DFT results

Crystal & Space group & System & Theory & Heat-carrier mean free path (median) [nm] & Median group velocity vg of the heat carriers [km/s] & Median lifetime of heat-carrying phonons [ps] \\
\hline
Sr2MgAs2 & Cmc21 & at 600 K & r2SCAN+rVV10 & 15 & 2.2 & 5.6 \\
NiFeO(PO₄) & Pnma & evaluated at temperature T = 600 K & r2SCAN+U & 15 & 3.4 & 3.8 \\
BaCuMgF₇ & P2₁/c & evaluated at temperature T = 300 K & r²SCAN & 28 & 2.6 & 10 \\
CsLuCdTe₃ & Cmcm & evaluated at temperature T = 300 K & r2SCAN+rVV10 & 16 & 1.3 & 12 \\
YScO₃ (yttrium scandate) & R-3 & evaluated at temperature T = 600 K & r²SCAN & 34 & 3.8 & 6.5 \\
scheelite-type lithium scandium tetrafluoride & - & evaluated at temperature T = 300 K & r²SCAN & 11 & 3.2 & 3.3 \\
MgBeSn₂P₄ & I-4 & evaluated at temperature T = 300 K & r²SCAN & 280 & 2.7 & 90 \\
AgNiPd2O6 & C2/m & at 300 K & r2SCAN+U & 11 & 3.1 & 3.4 \\
SrPdVO₅ & P-1 & evaluated at temperature T = 300 K & r²SCAN & 24 & 2.8 & 7.7 \\
Ca₃In₂P₄ & Pnnm & evaluated at temperature T = 600 K & r²SCAN & 12 & 2.8 & 3.8 \\
Ga₂GeTe & I-42d & evaluated at temperature T = 300 K & r2SCAN+rVV10 & 91 & 2.0 & 45 \\
La₃LuBeS₇ & P6₃ & evaluated at temperature T = 600 K & r²SCAN & 24 & 2.3 & 7.4 \\
GaAlSb₂ & P-4m2 & evaluated at temperature T = 300 K & r2SCAN+rVV10 & 1000 & 2.4 & 430 \\
Li₄TaNb₃O₁₂ & R3 & evaluated at temperature T = 600 K & r²SCAN & 8.5 & 3.4 & 2.2 \\
AgCuHgSiSe₄ & I-4 & evaluated at temperature T = 300 K & r²SCAN & 20 & 1.4 & 12 \\
In₂AsP & P-4m2 & evaluated at temperature T = 600 K & r2SCAN+rVV10 & 380 & 2.4 & 160 \\